According to r²SCAN, a (110)-oriented Al1 Au3 Mg2 surface (Cmmm) (outermost layer Au, subsurface Mg, Au and Al and, on the other side, outermost layer Mg, subsurface Au and Al) has a mean surface energy of 1.05 J/m² and a mean tensile surface stress averaged over directions of 1.8 N/m.

At the HSE level, a (011)-oriented Ag1 Al1 Se1 Te1 surface (I2$_1$2$_1$2$_1$) (outermost layer Ag, subsurface Te, from the bulk band edges) shows a surface ionization energy of 5.86 eV.

According to LDA, W2MoCo3 (Pmm2) has a density of states within about 0.2 eV of the Fermi level of 1.149 states/eV per atom.

At the r2SCAN+rVV10 with HSE06 band edges level, the KPrO$_2$ (0001)/Rb$_2$SnCl$_6$ (111) interface (remark: 4f levels left out) shows a valence offset (film less substrate) of 2.83 eV and a conduction offset (film less substrate) of 4.08 eV.

According to r2SCAN+rVV10, As2 Au1 Cu1 Rb4 (C2/m) has a calculated least direct gap with spin-orbit coupling of 1.23 eV.

According to r2SCAN+U, Ni3PtO2(BO3)2 (C2/m) has a rms displacement along one axis at 298 K (Ni) of 0.065 Å, a rms displacement along one axis at 298 K (Pt) of 0.048 Å, a rms displacement along one axis at 298 K (B) of 0.066 Å and a rms displacement along one axis at 298 K (O) of 0.071 Å.

According to r²SCAN, F6 Mg1 Rh1 (P312) has a mean spins with what they induce (Rh) of 1 μB.

According to r²SCAN, Al3 La1 O7 Sr1 (Cmm2) (at 600 K) has a frequency below which heat is carried (50%) of 62 cm-1 and a frequency below which heat is carried (90%) of 413 cm-1.

According to r²SCAN, Rb2K6Hg3O (C2/m) has a mean Bader basin volume (Rb) of 48.4 Å³, a mean Bader basin volume (K) of 34.0 Å³, a mean Bader basin volume (Hg) of 77.1 Å³ and a mean Bader basin volume (O) of 22.6 Å³.

According to r2SCAN with spin–orbit coupling, V3Ru4Ge (R-3m) has a spin magnetisation of 0.21 T.

At the r2SCAN shifted to the HSE06 gap level, Bi3 Cl2 Na1 O4 (Amm2) shows an onset of direct absorption at 1 per μm of 3.91 eV, a calculated onset above band gap of 0.38 eV, an onset of direct absorption at 10 per μm of 4.62 eV, a direct absorption at 589 nm of 0.00 per μm and an efficiency of an ideal solar cell 0.5 μm thick by direct absorption of 0.1 %.

At the GGA-PBEsol level, Ni1 Pd3 Sb8 (R$\bar{3}$) shows an elastic constant C33 of 136.7 GPa, an elastic constant C44 of 46.70 GPa, a Poisson's ratio (Hill average) of 0.332, a longitudinal speed of sound in a polycrystal of 4.196 km/s, a transverse speed of sound in a polycrystal of 2.106 km/s and an elastic Debye temperature of 248.1 K.

At the r²SCAN level, Si3 U1 (Pm$\bar{3}$m) shows a strongest Raman line efficiency of 0 ×10⁻⁹ per cm per sr and a total Raman efficiency of 0 ×10⁻⁹ per cm per sr.

According to r²SCAN, Be12 Nb1 (I4/mmm) (remark: metallic, and in good metals electrons carry most of the heat) has a bulk over shear modulus of 0.93, a longitudinal sound speed of 10.6 km/s, a transverse sound speed of 7.08 km/s, a mean sound speed of 7.74 km/s, a Debye temperature of 1122 K and a minimum lattice thermal conductivity of 3.3 W/(m K).

According to r2SCAN+rVV10, Y2MoTe3O12 (Pnma) has a hole density of states mass of 3.7 m_e, an effective density of valence states at 300 K of 1.8e+20 per cm³ and a distance to the next valence band of 0.00 eV.

According to r2SCAN+U, Fr2 Np3 O14 Te2 (P$\bar{1}$) has a field gradient Vzz (Fr) of -15.2 ×10²¹ V/m², a field gradient's asymmetry (Fr) of 0.66, a field gradient Vzz (Te) of -46.2 ×10²¹ V/m² and a field gradient's asymmetry (Te) of 0.20.